With PET-OMat-S (machine-learned potential), we obtain for TaW3Mo4Ru4Pt4 (Immm) a unit cell volume (Z = 2) of 487.5 Å³.

Calculations on NbVN2 (niobium vanadium nitride) (Pmm2) with PBEsol yield a unit cell volume (Z = 1) of 38.19 Å³.

Calculations on the Ag-Cd compound AgCd (Fd-3m) with PBE yield a unit cell volume (16 atoms) of 304.0 Å³ and a volume per atom of 19.00 Å³.

With PBEsol, we obtain for the Ta-W-Ag compound TaW3Ag2 (Cmmm) a unit cell volume of 195.1 Å³ and a number of atoms in the cell of 12.